First-principles data

formula; symmetry; case; functional; remark; distance of the deepest anion-vacancy transition level from the closest band edge in HSE06 [eV]
ZnInGeAs₃; Cm; missing As atom; a hydrogen-like model (on r2SCAN+rVV10's band mass); a hydrogen-like estimate; 0.05